Computed values

| Formula | Symmetry | Method | Result |
|---|---|---|---|
| SrLa2Cu2 | P4/mbm | r2SCAN | energy above hull 122 meV/atom; cohesive energy 3.50 eV/atom; states at Fermi level 0.98 per eV per atom; unenhanced Sommerfeld coefficient 11.55 mJ/(mol K²); density 5.71 g/cm³ |
| Rh4Ni2Pd3 | Immm | PBEsol+DMFT | electronic heat capacity coefficient γ 70.164 mJ/(mol K²) |
| MnB4 | Pnnm | PBEsol+DMFT | electronic heat capacity coefficient γ 8.890 mJ/(mol K²) |
| Cu2PtSc | I4/mmm | r2SCAN | energy above hull 40 meV/atom; cohesive energy 4.99 eV/atom; states at Fermi level 0.40 per eV per atom; unenhanced Sommerfeld coefficient 3.76 mJ/(mol K²); density 10.57 g/cm³; formation energy with spin-orbit coupling -0.607 eV/atom |